DFT results

Crystal, Symmetry, Theory, Result
trigonal IrCa6O, P-31m, r²SCAN+rVV10, volume of the unit cell 251.9 Å³; number of atoms in the cell 8
ScRh4Si2, Pnma, DFT (r2SCAN), volume of the unit cell (28 atoms) 393.4 Å³
rhombohedral InTl2ScCl6, R3, PET-OMat-S (machine-learned potential), "volume of the unit cell (hexagonal axes, Z = 3) 993.5 Å³"
LaYTa2O8, C2, DFT (r2SCAN), volume of the unit cell (24 atoms) 312.8 Å³
rhombohedral Ga2Al3P2Bi3, R3m, hybrid DFT (HSE06), "volume of the unit cell (hexagonal axes, Z = 3) 806.9 Å³"
monoclinic AlSc3Ga2N4P2, Cm, DFT (r2SCAN), volume of the unit cell 378.9 Å³; number of formula units Z 2
Cs2KGaF6, Fm-3m, TM, volume of the unit cell (40 atoms) 712.1 Å³; volume per atom 17.80 Å³
orthorhombic La6As4P, Cmcm, r²SCAN+rVV10, volume of the unit cell 1320 Å³; number of formula units Z 4
monoclinic MnSbO3F, P21/c, PBE+U, volume of the unit cell 314.2 Å³; number of atoms in the cell 24; volume per atom 13.09 Å³
tetragonal AlCuIrZr, P4/nmm, DFT (r2SCAN), volume of the unit cell 124.8 Å³; number of formula units Z 2
monoclinic Pb3Ge3Si4, Cm, DFT (PBE), volume of the unit cell (20 atoms) 552.8 Å³
orthorhombic SnGe2O6, C222, rigid-ion Morse (force field), volume of the unit cell 345.7 Å³; number of formula units Z 2
beta-MnNi, -, r²SCAN-L, volume of the unit cell (2 atoms) 24.82 Å³
trigonal HgLiKF6, P312, DFT (r2SCAN), volume of the unit cell 144.6 Å³; number of atoms in the cell 9; volume per atom 16.07 Å³
hexagonal In2CuGeO6, P-6m2, DFT (PBEsol), volume of the unit cell (Z = 1) 117.0 Å³
orthorhombic Ce2Rb2S5, Cmce, r²SCAN+rVV10, volume of the unit cell 946.4 Å³; number of atoms in the cell 36